Computed values

## α-quartz germanium dioxide, P incorporated on the Ge sublattice
HSE results
total magnetic moment in charge state +1: 0 μB

## rhombohedral LaAlO3 (R-3c), F on O's site next to N on O's site
HSE results
remark: the host may rearrange around F_O–N_O(+2)
total magnetic moment in charge state +2: 0 μB

## wurtzite aluminum nitride (P63mc), S incorporated on the N sublattice neighboring C incorporated on the N sublattice
HSE results
total magnetic moment in charge state +2: 0 μB
total magnetic moment in charge state +1: 1 μB
total magnetic moment in charge state 0: 0 μB

## ZB gallium arsenide, As vacancy neighboring Sn incorporated on the Ga sublattice
HSE results
remark: Sn_Ga–v_As can rearrange into a lower defect
total magnetic moment in charge state +2: 0 μB
total magnetic moment in charge state 0: 0 μB

## corundum (alumina), Mg incorporated on the Al sublattice neighboring C incorporated on the Al sublattice
HSE results
remark: C_Al–Mg_Al(-5) has rearranged away from the named sites; the host may rearrange around C_Al–Mg_Al(-5); some electrons of C_Al–Mg_Al(-5) may be the host's own; C_Al–Mg_Al(-5) may not be converged
total magnetic moment in charge state -5: 1 μB

## diamond-cubic Ge (Fd-3m), N on Ge's site next to Si on Ge's site
HSE results
total magnetic moment in charge state +1: 0 μB
total magnetic moment in charge state 0: 1 μB
total magnetic moment in charge state -1: 0 μB

## α-quartz silica, Si vacancy neighboring Hf incorporated on the Si sublattice
HSE results
remark: Hf_Si–v_Si can rearrange into a lower defect
total magnetic moment in charge state 0: 0 μB

## ordered Hf0.5Zr0.5O2 (Pc), Ta incorporated on the Hf sublattice neighboring Al incorporated on the Zr sublattice, an ordered alloy
HSE results
remark: some electrons of Al_Zr–Ta_Hf(-4) may be the host's own
total magnetic moment in charge state -4: 0 μB

## monoclinic ZrO2 (P21/c), Hf on Zr's site next to a vacancy of Zr
HSE results
remark: the host may rearrange around Hf_Zr–v_Zr(-1); Hf_Zr–v_Zr can rearrange into a lower defect
total magnetic moment in charge state -1: 1 μB

## beta-silicon nitride, C incorporated on the Si sublattice neighboring C incorporated on the Si sublattice
HSE results
total magnetic moment in charge state +1: 1 μB
total magnetic moment in charge state 0: 0 μB
total magnetic moment in charge state -2: 0 μB

## zircon-type hafnium silicate, H interstitial neighboring the Hf vacancy
HSE results
remark: the host may rearrange around v_Hf–H_i(+2)
total magnetic moment in charge state +2: 1 μB

## cubic cadmium telluride, Na incorporated on the Cd sublattice neighboring Cl incorporated on the Te sublattice
HSE results
total magnetic moment in charge state 0: 0 μB

## cubic diamond (carbon), C self-interstitial neighboring a Mg substitutional
HSE results
total magnetic moment in charge state -1: 1 μB
total magnetic moment in charge state -2: 0 μB

## alpha-tin monoxide, Na incorporated on the Sn sublattice
HSE results
total magnetic moment in charge state -1: 0 μB

## 4H-silicon carbide, Si vacancy neighboring the Si vacancy
HSE results
remark: v_Si–v_Si(-4) can rearrange into a lower defect; v_Si–v_Si(-4) may not be converged; another spin is within 0.1 eV
total magnetic moment in charge state -4: 4 μB

## tungstenite (tungsten disulfide) (P63/mmc), O incorporated on the S sublattice neighboring O incorporated on the S sublattice
HSE results
total magnetic moment in charge state 0: 0 μB

## C-type scandium oxide, Al incorporated on the Sc sublattice
HSE results
total magnetic moment in charge state +1: 1 μB
total magnetic moment in charge state 0: 0 μB
total magnetic moment in charge state -1: 1 μB

## hexagonal La2O3 (P-3m1), F on O's site next to interstitial O
HSE results
remark: the host may rearrange around F_O–O_i(+1)
total magnetic moment in charge state +1: 0 μB

## monoclinic hafnium oxide (P21/c), Sr incorporated on the Hf sublattice neighboring Sc incorporated on the Hf sublattice
HSE results
remark: the host may rearrange around Sc_Hf–Sr_Hf(0)
total magnetic moment in charge state 0: 1 μB

## hexagonal boron nitride, B vacancy neighboring Mg incorporated on the B sublattice
HSE results
remark: Mg_B–v_B(0) can rearrange into a lower defect; Mg_B–v_B(0) has rearranged away from the named sites; Mg_B–v_B can rearrange into a lower defect
total magnetic moment in charge state 0: 2 μB

## monoclinic gallium oxide, Li incorporated on the Ga sublattice neighboring F incorporated on the O sublattice
HSE results
remark: another spin is within 0.1 eV
total magnetic moment in charge state +2: 3 μB

## CuAu-type In0.5Ga0.5As, Sn incorporated on the In sublattice neighboring Si incorporated on the In sublattice, an ordered alloy
HSE results
total magnetic moment in charge state +2: 0 μB

## α-gallium nitride, S incorporated on the N sublattice neighboring O incorporated on the N sublattice
HSE results
total magnetic moment in charge state +2: 0 μB
total magnetic moment in charge state 0: 0 μB

## IGZO (P2/m), Zn vacancy neighboring N incorporated on the O sublattice, an ordered alloy
HSE results
remark: the host may rearrange around N_O–v_Zn(+1); N_O–v_Zn can rearrange into a lower defect
total magnetic moment in charge state +1: 2 μB

## rutile titanium dioxide, Mg incorporated on the Ti sublattice neighboring F incorporated on the O sublattice
HSE results
remark: sensitive to the host's soft mode; the host may rearrange around F_O–Mg_Ti(+1)
total magnetic moment in charge state +1: 0 μB